Crystal & Space group & Theory & Result \\
\hline
NaZnSb & P4/nmm & DFT (r2SCAN) & volume of the conventional unit cell (Z = 2) 145.4 Å³ \\
Sr$_2$MnF$_6$ & P4$_2$/mnm, no. 136 & r2SCAN+U & volume of the conventional unit cell 308.0 Å³; number of formula units Z 2 \\
SmCuPb & P6$_3$mc, no. 186 & DFT (r2SCAN) & volume of the conventional unit cell 139.6 Å³; number of formula units Z 2 \\
Mg$_4$TaNbN$_6$ & C2, no. 5 & optB88-vdW & volume of the conventional unit cell 256.3 Å³; number of formula units Z 2; volume per atom 10.68 Å³ \\
SrAl2Si2 & P-3m1 & DFT (PBE) & volume of the conventional unit cell 114.3 Å³; number of formula units Z 1 \\
Al$_3$Ga$_2$As$_3$Sb$_2$ & R3m, no. 160 & DFT (r2SCAN) & volume of the conventional unit cell (hexagonal axes) 759.8 Å³; number of formula units Z 3 \\
BTiN$_2$Cl & I$\bar{4}$m2, no. 119 & PET-MAD-S 1.6 (machine-learned potential) & volume of the conventional unit cell 121.2 Å³; number of atoms in the cell 10; volume per atom 12.12 Å³ \\
Bi-IV & Cmce & DFT (PBEsol) & volume of the conventional unit cell (16 atoms) 493.6 Å³ \\
BaIrIn2 & Cmcm & DFT-LDA & volume of the conventional unit cell (Z = 4) 389.7 Å³ \\
InAl$_2$PAs$_2$ & I$\bar{4}$m2, no. 119 & DFT (r2SCAN) & volume of the conventional unit cell 284.8 Å³; number of atoms in the cell 12 \\
Heusler MgNi$_2$Sn & - & DFT (r2SCAN) & volume of the conventional unit cell (Z = 4) 228.2 Å³ \\
MgAl$_2$PbO$_6$ & R3, no. 146 & DFT (PBEsol) & volume of the conventional unit cell (hexagonal axes) 301.6 Å³; number of atoms in the cell 30; volume per atom 10.05 Å³ \\